DFT results

BaSeS [Cc, #9] | PBE+D3(BJ) | cell volume V (12 atoms): 377.8 Å³ | volume per atom: 31.49 Å³